First-principles data

monoclinic Mn3Au11 (#12) by DFT (r2SCAN) → density 16.23 g/cm³, energy relative to competing phases 2 meV/atom, cohesive energy 3.56 eV per atom, DOS at E_F 0.29 per eV per atom